| formula | symmetry | theory | result |
|---|---|---|---|
| C₄H₄Li₂O₆ | C222₁ | r²SCAN+rVV10 | lattice vibrational free energy at 50 K 169 meV per atom; lattice vibrational free energy at 100 K 168 meV per atom; lattice vibrational free energy at 200 K 163 meV per atom; lattice vibrational free energy at 298 K 153 meV per atom; lattice vibrational free energy at 600 K 102 meV per atom |
| CsCdP₃O₉ | Pnma | DFT-r2SCAN | lattice vibrational free energy at 50 K 88 meV per atom; lattice vibrational free energy at 100 K 86 meV per atom; lattice vibrational free energy at 200 K 74 meV per atom; lattice vibrational free energy at 298 K 56 meV per atom; lattice vibrational free energy at 600 K -32 meV per atom; lattice vibrational free energy at 1000 K -199 meV per atom |